Calculated properties

Q: What does r2SCAN+U give for CrInO4 (space group Cmcm)?
A: The mean-field transition temperature T_MF is 16 K, the Θ_CW is 9.9 K, the magnon bandwidth W is 16 meV, the maximum spin-wave velocity is 2.0 km s⁻¹ and the lowest magnon velocity is 0.22 km s⁻¹.